Computed values

## monoclinic RhAuBi3 in No. 14
r2SCAN+rVV10 results
electron occupation of the 6p subshell per bismuth atom: 3.1
barycentre of the filled part of the Bi 6p band referenced to the Fermi energy: -3.07 eV

## orthorhombic CaPt2Al in No. 59
r²SCAN results
electron occupation of the 5d subshell per platinum atom: 9.3
barycentre of the filled part of the Pt 5d band referenced to the Fermi energy: -3.26 eV
electron occupation of the 3p subshell per aluminum atom: 2.3
barycentre of the filled part of the Al 3p band referenced to the Fermi energy: -3.59 eV

## tetragonal ZrNiRu2B in No. 123
r²SCAN results
electron occupation of the 2p subshell per boron atom: 2.6
barycentre of the filled part of the B 2p band referenced to the Fermi energy: -4.70 eV

## tetragonal YScCuAg in No. 99
r²SCAN results
electron occupation of the 4d subshell per yttrium atom: 2.2
barycentre of the filled part of the Y 4d band referenced to the Fermi energy: -1.85 eV
electron occupation of the 3d subshell per scandium atom: 1.9
barycentre of the filled part of the Sc 3d band referenced to the Fermi energy: -1.75 eV
electron occupation of the 3d subshell per copper atom: 9.7
barycentre of the filled part of the Cu 3d band referenced to the Fermi energy: -3.20 eV

## tetragonal Cs4HTeBr in No. 107
r2SCAN+rVV10 results
electron occupation of the 5p subshell per cesium atom: 6.0
Cs 5p-band center vs. VBM (occupied states): -8.76 eV
electron occupation of the 1s subshell per hydrogen atom: 1.7
H 1s-band center vs. VBM (occupied states): -0.92 eV
electron occupation of the 5s subshell per tellurium atom: 1.8
Te 5s-band center vs. VBM (occupied states): -8.77 eV

## tetragonal Ra3Hf2O7 in No. 139
r²SCAN results
electron occupation of the 5d subshell per hafnium atom: 1.8
Hf 5d-band center vs. VBM (occupied states): -2.59 eV
electron occupation of the 2p subshell per oxygen atom: 5.2
O 2p-band center vs. VBM (occupied states): -1.52 eV

## Ta3W in Cmcm
r²SCAN results
electron occupation of the 5d subshell per tantalum atom: 4.0
barycentre of the filled part of the Ta 5d band referenced to the Fermi energy: -1.92 eV
electron occupation of the 5d subshell per tungsten atom: 5.0
barycentre of the filled part of the W 5d band referenced to the Fermi energy: -1.98 eV

## orthorhombic Sr2Pd3Ge5 in No. 72
r²SCAN results
electron occupation of the 4d subshell per palladium atom: 9.3
barycentre of the filled part of the Pd 4d band referenced to the Fermi energy: -3.61 eV
electron occupation of the 4s subshell per germanium atom: 1.5
barycentre of the filled part of the Ge 4s band referenced to the Fermi energy: -8.53 eV
electron occupation of the 4p subshell per germanium atom: 2.9
barycentre of the filled part of the Ge 4p band referenced to the Fermi energy: -3.12 eV

## LuOAt in P4/nmm
r2SCAN+rVV10 results
electron occupation of the 5d subshell per lutetium atom: 1.3
Lu 5d-band center vs. VBM (occupied states): -3.81 eV
electron occupation of the 4f subshell per lutetium atom: 14
Lu 4f-band center vs. VBM (occupied states): -3.97 eV
electron occupation of the 2p subshell per oxygen atom: 4.9
O 2p-band center vs. VBM (occupied states): -4.01 eV

## tetragonal Sc3Au2Ga in No. 123
r²SCAN results
electron occupation of the 3d subshell per scandium atom: 1.9
barycentre of the filled part of the Sc 3d band referenced to the Fermi energy: -2.32 eV
electron occupation of the 5d subshell per gold atom: 9.6
barycentre of the filled part of the Au 5d band referenced to the Fermi energy: -5.24 eV
electron occupation of the 4s subshell per gallium atom: 1.3
barycentre of the filled part of the Ga 4s band referenced to the Fermi energy: -6.66 eV

## monoclinic C12H10Cl2HgN4O2 in No. 13
r2SCAN+rVV10 results
electron occupation of the 5d subshell per mercury atom: 9.9
Hg 5d-band center vs. VBM (occupied states): -5.28 eV
electron occupation of the 2p subshell per carbon atom: 2.6
C 2p-band center vs. VBM (occupied states): -5.06 eV
electron occupation of the 2p subshell per oxygen atom: 4.7
O 2p-band center vs. VBM (occupied states): -3.15 eV

## PdSb3 in Im-3
r2SCAN+rVV10 results
electron occupation of the 4d subshell per palladium atom: 9.2
barycentre of the filled part of the Pd 4d band referenced to the Fermi energy: -4.17 eV
electron occupation of the 5s subshell per antimony atom: 1.7
barycentre of the filled part of the Sb 5s band referenced to the Fermi energy: -9.65 eV
electron occupation of the 5p subshell per antimony atom: 3.2
barycentre of the filled part of the Sb 5p band referenced to the Fermi energy: -3.56 eV

## orthorhombic CaMg2Pt in No. 62
r²SCAN results
electron occupation of the 5d subshell per platinum atom: 9.5
barycentre of the filled part of the Pt 5d band referenced to the Fermi energy: -3.26 eV

## BaVOF4 in Pca21
r2SCAN+U results
electron occupation of the 5p subshell per barium atom: 6.0
Ba 5p-band center vs. VBM (occupied states): -10.95 eV
electron occupation of the 3d subshell per vanadium atom: 2.8
V 3d-band center vs. VBM (occupied states): -3.66 eV
electron occupation of the 2p subshell per oxygen atom: 4.8
O 2p-band center vs. VBM (occupied states): -3.67 eV

## orthorhombic ordered Pd3Ga0.5Al0.5 in No. 65
r²SCAN results
electron occupation of the 3p subshell per aluminum atom: 1.9
barycentre of the filled part of the Al 3p band referenced to the Fermi energy: -3.86 eV

## monoclinic C4H4N2 in No. 14
r2SCAN+rVV10 results
electron occupation of the 2p subshell per carbon atom: 2.8
C 2p-band center vs. VBM (occupied states): -5.58 eV
electron occupation of the 1s subshell per hydrogen atom: 0.7
H 1s-band center vs. VBM (occupied states): -6.30 eV
electron occupation of the 2p subshell per nitrogen atom: 3.6
N 2p-band center vs. VBM (occupied states): -4.08 eV

## trigonal Rb3Ag2SnCl9 in No. 164
r2SCAN+rVV10 results
electron occupation of the 5p subshell per tin atom: 1.8
electron occupation of the 3p subshell per chlorine atom: 5.6
barycentre of the filled part of the Cl 3p band referenced to the Fermi energy: -3.20 eV

## orthorhombic BaPdPtIn5 in No. 44
r²SCAN results
electron occupation of the 5s subshell per indium atom: 1.2
barycentre of the filled part of the In 5s band referenced to the Fermi energy: -5.59 eV
electron occupation of the 5p subshell per indium atom: 2.1
barycentre of the filled part of the In 5p band referenced to the Fermi energy: -3.13 eV

## monoclinic C10H6N2O6Re2 in No. 11
r2SCAN+rVV10 results
electron occupation of the 2p subshell per nitrogen atom: 2.9
N 2p-band center vs. VBM (occupied states): -5.25 eV
electron occupation of the 1s subshell per hydrogen atom: 0.8
H 1s-band center vs. VBM (occupied states): -4.61 eV

## tetragonal BaNi2Si2 in No. 139
r²SCAN results
electron occupation of the 5p subshell per barium atom: 6.0
barycentre of the filled part of the Ba 5p band referenced to the Fermi energy: -13.60 eV
electron occupation of the 3d subshell per nickel atom: 8.9
barycentre of the filled part of the Ni 3d band referenced to the Fermi energy: -2.45 eV
electron occupation of the 3p subshell per silicon atom: 3.3
barycentre of the filled part of the Si 3p band referenced to the Fermi energy: -3.09 eV

## tetragonal YBiOS2 in No. 129
r2SCAN+rVV10 results
electron occupation of the 2p subshell per oxygen atom: 4.9
O 2p-band center vs. VBM (occupied states): -2.81 eV
electron occupation of the 3p subshell per sulfur atom: 4.7
S 3p-band center vs. VBM (occupied states): -2.36 eV

## orthorhombic CdUO4 in No. 65
r²SCAN results
electron occupation of the 4d subshell per cadmium atom: 9.9
Cd 4d-band center vs. VBM (occupied states): -6.20 eV
electron occupation of the 6d subshell per uranium atom: 1.6
U 6d-band center vs. VBM (occupied states): -3.13 eV
electron occupation of the 5f subshell per uranium atom: 2.5
U 5f-band center vs. VBM (occupied states): -1.72 eV

## rhombohedral FeIr2Al4 in No. 166
r²SCAN results
electron occupation of the 3d subshell per iron atom: 6.8
barycentre of the filled part of the Fe 3d band referenced to the Fermi energy: -2.70 eV
electron occupation of the 5d subshell per iridium atom: 8.3
barycentre of the filled part of the Ir 5d band referenced to the Fermi energy: -3.39 eV
electron occupation of the 3p subshell per aluminum atom: 2.2
barycentre of the filled part of the Al 3p band referenced to the Fermi energy: -4.17 eV

## CuAu6In3 in R-3
r²SCAN results
electron occupation of the 3d subshell per copper atom: 9.8
barycentre of the filled part of the Cu 3d band referenced to the Fermi energy: -2.52 eV
electron occupation of the 5d subshell per gold atom: 9.7
barycentre of the filled part of the Au 5d band referenced to the Fermi energy: -4.78 eV
electron occupation of the 5s subshell per indium atom: 1.3
barycentre of the filled part of the In 5s band referenced to the Fermi energy: -5.76 eV

## rhombohedral Sr3Pt8In in No. 160
r²SCAN results
electron occupation of the 5d subshell per platinum atom: 9.1
barycentre of the filled part of the Pt 5d band referenced to the Fermi energy: -3.18 eV
electron occupation of the 5s subshell per indium atom: 1.6
barycentre of the filled part of the In 5s band referenced to the Fermi energy: -4.94 eV
electron occupation of the 5p subshell per indium atom: 1.9
barycentre of the filled part of the In 5p band referenced to the Fermi energy: -3.93 eV

## monoclinic RbAgZrSe2S in No. 11
r2SCAN+rVV10 results
electron occupation of the 4p subshell per rubidium atom: 6.0
Rb 4p-band center vs. VBM (occupied states): -11.17 eV
electron occupation of the 4d subshell per silver atom: 9.8
Ag 4d-band center vs. VBM (occupied states): -4.31 eV
electron occupation of the 4d subshell per zirconium atom: 2.6
electron occupation of the 4p subshell per selenium atom: 4.8

## orthorhombic Zr3Pd4Ga4 in No. 71
r²SCAN results
electron occupation of the 4d subshell per zirconium atom: 2.9
barycentre of the filled part of the Zr 4d band referenced to the Fermi energy: -2.18 eV
electron occupation of the 4d subshell per palladium atom: 9.2
barycentre of the filled part of the Pd 4d band referenced to the Fermi energy: -3.60 eV
electron occupation of the 4s subshell per gallium atom: 1.1
barycentre of the filled part of the Ga 4s band referenced to the Fermi energy: -6.67 eV

## tetragonal Sr2Ag4Zn3Ga in No. 115
r²SCAN results
electron occupation of the 4d subshell per silver atom: 9.9
barycentre of the filled part of the Ag 4d band referenced to the Fermi energy: -5.18 eV
electron occupation of the 3d subshell per zinc atom: 10
barycentre of the filled part of the Zn 3d band referenced to the Fermi energy: -7.51 eV
electron occupation of the 4s subshell per gallium atom: 1.6
barycentre of the filled part of the Ga 4s band referenced to the Fermi energy: -6.12 eV

## trigonal ZnPtIrO6 in No. 163
r²SCAN results
electron occupation of the 3d subshell per zinc atom: 9.9
Zn 3d-band center vs. VBM (occupied states): -5.14 eV
electron occupation of the 5d subshell per platinum atom: 7.5
Pt 5d-band center vs. VBM (occupied states): -4.09 eV
electron occupation of the 5d subshell per iridium atom: 6.2
Ir 5d-band center vs. VBM (occupied states): -4.83 eV

## orthorhombic SrAcPd2 in No. 38
r²SCAN results
electron occupation of the 6d subshell per actinium atom: 2.2
barycentre of the filled part of the Ac 6d band referenced to the Fermi energy: -2.27 eV
electron occupation of the 5f subshell per actinium atom: 0.3
barycentre of the filled part of the Ac 5f band referenced to the Fermi energy: -2.35 eV
electron occupation of the 4d subshell per palladium atom: 9.4
barycentre of the filled part of the Pd 4d band referenced to the Fermi energy: -3.02 eV

## triclinic CsHg2VCl8 in No. 2
r2SCAN+rVV10 results
electron occupation of the 5p subshell per cesium atom: 6.0
Cs 5p-band center vs. VBM (occupied states): -7.15 eV
electron occupation of the 5d subshell per mercury atom: 10
Hg 5d-band center vs. VBM (occupied states): -6.25 eV
electron occupation of the 3d subshell per vanadium atom: 3.4
V 3d-band center vs. VBM (occupied states): -1.87 eV

## monoclinic PbMo3(BO3)4 in No. 5
r2SCAN+U results
electron occupation of the 6s subshell per lead atom: 1.9
Pb 6s-band center vs. VBM (occupied states): -5.83 eV
electron occupation of the 6p subshell per lead atom: 0.8
Pb 6p-band center vs. VBM (occupied states): -4.33 eV
electron occupation of the 4d subshell per molybdenum atom: 3.9
Mo 4d-band center vs. VBM (occupied states): -3.00 eV